Computed values

Formula; Space group; Theory; Remark; Net magnetic moment per formula unit [μB]
Ag2GeTe3; Imm2; r2SCAN+rVV10; -; 0.00
AlHg3CuO5; P1; r2SCAN+rVV10; -; 0.00
Fe2ZnSe4; Fd-3m; WC; not the ground state; 2.03
NbTiO3; R3c; r2SCAN+U; -; 0.00
CuGdAs2; P4/nmm; r2SCAN meta-GGA; -; 0.00
AlGaTi3C2; R3m; r2SCAN meta-GGA; -; 0.00
NiRb2Br2Cl2; Cmmm; r2SCAN+U+rVV10; -; 0.00
SnMnIn2S4; I-42m; HSE06 hybrid DFT; -; 0.00
FeTiO3; R-3c; r2SCAN meta-GGA; not the ground state; 4.0
Zn3Pd2Ca; P6/mmm; DFT (PBEsol); -; 0.00
orthorhombic MnNiGe; Pnma; DFT (PBE); -; 3.00
B2 GaIr; -; DFT (PBE); -; 0.00
Hg4MnO5; P3m1; r2SCAN meta-GGA; -; 0.00
Al2MgH8; C2/m; r2SCAN+rVV10; -; 0.00
Ir4Ni4Pd; I4/mmm; HSEsol; another spin order may be lower; 6.20
KSbO3; Pm-3m; r2SCAN meta-GGA; -; 0.00
MnCaF6; R-3; OFR2; -; 3.00
Au2PdMn; I4/mmm; DFT (PBE); -; 4.42
K3Ge(OH)S3·H2O; P-1; r2SCAN+rVV10; -; 0.00
NbW3Fe8; P3m1; r2SCAN meta-GGA; -; 20.59
La2TiNiO6; R-3; HSE06 hybrid DFT; other calculations of this phase find no net moment; 2.0
Al2Zr3; P4/mbm; r2SCAN meta-GGA; -; 0.00
Ni3CoSi2; P2_1/m; r2SCAN meta-GGA; -; 0.00
CoLaPbSbO6; Pc; r2SCAN+U; -; 0.00